DFT-PBEsol run on Ge7Sn (Cm) finished: cell volume V (16 atoms) = 388.0 Å³
DFT-PBEsol run on Pt3Sn (P63/mmc) finished: unit cell volume = 128.9 Å³, number of atoms in the cell = 8
DFT-r2SCAN run on HfZrAl2 (Amm2) finished: cell volume = 153.5 Å³, number of atoms in the cell = 8
r²SCAN+rVV10 run on Na3TaBr2F6 (P-1) finished: unit cell volume = 470.4 Å³, number of formula units Z = 2
DFT-PBE run on scandium orthotantalate (ScTaO4) (P-4m2) finished: unit cell volume = 64.99 Å³, number of atoms in the cell = 6
r²SCAN+rVV10 run on Ag3SbSe4 (I-42m) finished: volume of the conventional unit cell (16 atoms) = 434.1 Å³
DFT-PBEsol run on titanium monosilicide (TiSi) (P63/mmc) finished: cell volume V = 65.64 Å³, number of formula units Z = 2
r²SCAN+rVV10 run on K2(NO3)(N3) (Amm2) finished: volume of the conventional unit cell = 286.9 Å³, number of formula units Z = 2, volume per atom = 15.94 Å³
r²SCAN+rVV10 run on Bi2CdS4 (C2/m) finished: unit cell volume (14 atoms) = 371.3 Å³
r²SCAN+U run on Ca2CoAlO5 (P1) finished: volume of the conventional unit cell = 211.5 Å³, number of formula units Z = 2
r²SCAN+rVV10 run on ZnIn2SnTe4 (P3m1) finished: unit-cell volume (Z = 1) = 266.2 Å³
DFT-r2SCAN run on La3SnC (Pm-3m) finished: unit cell volume (5 atoms) = 142.4 Å³, volume per atom = 28.49 Å³
DFT (LDA) run on rock-salt vanadium(IV) carbide finished: volume of the unit cell = 68.56 Å³, number of formula units Z = 4
SevenNet-l3i5 (machine-learned potential) run on CsTaAs2O8 (C2/m) finished: cell volume (Z = 2) = 457.3 Å³
PET-OMAD-S (machine-learned potential) run on ReSTe (F-43m) finished: unit-cell volume (Z = 16) = 1012 Å³, volume per atom = 21.09 Å³
AM05 run on Hf3Si2 (P4/mbm) finished: unit cell volume (Z = 2) = 174.9 Å³, volume per atom = 17.49 Å³
DFT-HSE06 run on Ga2AlPSe3 (Cm) finished: volume of the unit cell (Z = 2) = 331.1 Å³
DFT-PBEsol run on AgTaN2 (I-42d) finished: volume of the unit cell = 231.1 Å³, number of formula units Z = 4, volume per atom = 14.44 Å³
MACE-MPA-0 (machine-learned potential) run on Al3InAs4 (P-43m) finished: volume of the unit cell = 198.1 Å³, number of formula units Z = 1
DFT-PBE run on wurtzite gallium mononitride (P63mc) finished: unit cell volume (Z = 2) = 47.16 Å³
PBE+D3 run on GaAlSb2 (P-4m2) finished: unit cell volume = 117.9 Å³, number of formula units Z = 1
r²SCAN-L run on cristobalite-type germanium(IV) oxide (P41212) finished: unit cell volume (Z = 4) = 171.7 Å³
DFT (LDA) run on GaB5N4Sb2 (Amm2) finished: cell volume V (24 atoms) = 296.9 Å³, volume per atom = 12.37 Å³
rev-vdW-DF2 run on clinopyroxene LiCrGe2O6 (P21/c) finished: cell volume V (Z = 4) = 437.2 Å³